Simulation summary

crystal	space group	functional	result
ScFe3Si2	P6/mmm, No. 191	DFT-r2SCAN	magnetic moment 0.00 μB per formula unit
LiAgIn2S4	I-4, No. 82	r2SCAN+rVV10	total magnetic moment per formula unit 0.00 μB